- 1T-TiTe2 (P-3m1): r²SCAN+D3(BJ) unit cell volume 80.98 Å³, number of atoms in the cell 3
- AmO2 (Fm-3m): HSE12 unit cell volume 155.2 Å³, number of atoms in the cell 12, volume per atom 12.93 Å³